First-principles data

Compound  Space group  Functional  Remark  Result
SbTeO  I4/mmm  SevenNet-0 (machine-learned potential)  doubtful: it relaxed to a cell whose proportions differ from the given one's by over 8%  cell volume V (12 atoms) 281.5 Å³; volume per atom 23.46 Å³
Ca₂AuSb  Cmcm  r2SCAN+rVV10  -  cell volume V (Z = 4) 473.0 Å³; volume per atom 29.56 Å³
CdHg₃S₂Te₂  R3m  r2SCAN+rVV10  -  cell volume V (hexagonal axes) 718.8 Å³; number of formula units Z 3; volume per atom 29.95 Å³
Fe₄(OH)₁₂·H₂O  P1  r2SCAN+U  -  cell volume V 226.0 Å³; number of formula units Z 1
TaNbWVO₈  Pm  SevenNet-l3i5 (machine-learned potential)  doubtful: it relaxed to a cell whose proportions differ from the given one's by over 8%  cell volume V (Z = 1) 145.7 Å³
MgBe₂N₂  P3̄m1  PET-OMat-S+D3(BJ) (machine-learned potential)  -  cell volume V 37.35 Å³; number of formula units Z 1
Ti₃RhZn₂  P4mm  HSE06  -  cell volume V (Z = 1) 91.53 Å³
WCoCuAl  Pmm2  MACE-MPA-0 (machine-learned potential)  doubtful: it relaxed to a cell whose proportions differ from the given one's by over 8%  cell volume V (4 atoms) 52.17 Å³
K₂Cd₂O₃  P2₁/c  r2SCAN  -  cell volume V (Z = 2) 254.8 Å³
baddeleyite (ZrO₂)  -  PBEsol  -  cell volume V (12 atoms) 138.6 Å³; volume per atom 11.55 Å³
ordered ZnSnAs₁.₅Sb₀.₅  C2  r2SCAN  -  cell volume V (16 atoms) 428.2 Å³
K₃AlF₆  I4/m  HSE06  -  cell volume V 315.5 Å³; number of atoms in the cell 20
Lu₂S₂Te  Immm  HSE06  -  cell volume V 285.4 Å³; number of formula units Z 2; volume per atom 28.54 Å³
HgCdBe₃Se₅  C222₁  r2SCAN+rVV10  -  cell volume V 842.4 Å³; number of formula units Z 4
BaTaO₃  Pm3̄m  HSE06  -  cell volume V (5 atoms) 67.93 Å³
Rh3Pt  Pm-3m  r2SCAN  -  cell volume V 56.38 Å³; number of atoms in the cell 4
CrMo₃Ru₂  R3̄m  HISS  -  cell volume V (hexagonal axes, 18 atoms) 256.1 Å³; volume per atom 14.23 Å³
Al₃P₂N  P4̄m2  PBEsol  -  cell volume V (Z = 2) 196.6 Å³
ZnCl2  P42/nmc  revPBE+D3(BJ)  -  cell volume V (6 atoms) 141.1 Å³; volume per atom 23.52 Å³
SnClF  Pnma  optB86b-vdW  -  cell volume V 265.1 Å³; number of formula units Z 4; volume per atom 22.09 Å³
Sm3Sc3Pd2Au  P-62m  r2SCAN  -  cell volume V 216.0 Å³; number of atoms in the cell 9; volume per atom 24.00 Å³
Mn₃O₂Se  C2/c  r2SCAN  -  cell volume V (Z = 4) 376.1 Å³
AuGeP  R3m  r2SCAN  -  cell volume V (hexagonal axes, Z = 3) 196.2 Å³
Fr₃HI₂  P3̄m1  r2SCAN  -  cell volume V (Z = 1) 316.4 Å³; volume per atom 52.74 Å³